Compound; Space group; Theory; Net magnetic moment [μB per formula unit]
As2SeTe2; R-3m, rhombohedral; HSE06+D3; 0.00